r2SCAN+D3(BJ)-ATM gives CuKSe in No. 63 a unit cell volume of 391.7 Å³ and a number of formula units Z of 4.
PET-OMAD-S+D3(BJ) (machine-learned potential) predicts that C2N2S in Cmce has a unit cell volume of 727.4 Å³ and a number of formula units Z of 8.
r2SCAN gives PbTl<sub>8</sub>Ca<sub>2</sub> in No. 123 a unit cell volume of 329.1 Å³ and a number of atoms in the cell of 11.
PET-OMat-S (machine-learned potential) gives Hf<sub>4</sub>ZnMgN<sub>6</sub>I<sub>2</sub> in No. 139 a unit cell volume of 424.5 Å³ and a number of formula units Z of 2.
PBEsol predicts that Ga2Al3As4Sb in R3m has a unit cell volume (hexagonal axes) of 724.8 Å³, a number of formula units Z of 3 and a volume per atom of 24.16 Å³.
PET-OMAD-S (machine-learned potential) predicts that SnSi2Ge3 in I-4m2 has a unit cell volume (12 atoms) of 281.3 Å³.
r2SCAN+rVV10 gives Rb3Ag2PuCl9 in C2/m a unit cell volume (Z = 2) of 867.3 Å³ and a volume per atom of 28.91 Å³.
PET-OMat-S (machine-learned potential) gives Ir<sub>2</sub>PdPtSi<sub>4</sub> in No. 6 a unit cell volume of 119.2 Å³ and a number of formula units Z of 1.